Calculated properties

| Compound | Space group | Method | Result |
|---|---|---|---|
| Ba12Cu10Zr11O39 | P-42m | r2SCAN | unit cell volume (Z = 1) 1092 Å³ |
| rhombohedral scandium indium oxide ScInO3 | R32, no. 155 | r2SCAN | volume of the conventional unit cell (hexagonal axes) 370.0 Å³; number of formula units Z 6 |
| triclinic Cs4Pb3P4S15 | P1, no. 1 | r2SCAN | cell volume (26 atoms) 788.6 Å³ |
| In3GaBN5 | R3m | GFN1-xTB (tight binding) | conventional cell volume (hexagonal axes, Z = 3) 419.9 Å³ |
| CaAg2Se2 | I4/mmm | MS0 | unit-cell volume 221.0 Å³; number of atoms in the cell 10; volume per atom 22.10 Å³ |
| CrO3 | Cmcm | r2SCAN+rVV10 | volume of the unit cell 226.6 Å³; number of atoms in the cell 16; volume per atom 14.16 Å³ |
| cubic lithium niobium fluoride LiNbF6 | Fm-3m, no. 225 | PBEsol | cell volume (32 atoms) 480.6 Å³ |
| monoclinic BaSi(PO4)2 | C2/m, no. 12 | r2SCAN | cell volume V (Z = 2) 300.0 Å³ |
| orthorhombic calcium lutetium nickel silicide CaLuNi3Si5 | Ima2, no. 46 | PBE | cell volume V 601.2 Å³; number of atoms in the cell 40 |
| ZrH | P4/nmm | r2SCAN | conventional cell volume (Z = 2) 52.92 Å³ |
| monoclinic Au-Ag compound AuAg2 | C2/m, no. 12 | OFR2 | unit cell volume (Z = 4) 203.0 Å³ |
| GdNi2Al | Pmma | r2SCAN | unit cell volume 131.8 Å³; number of atoms in the cell 8 |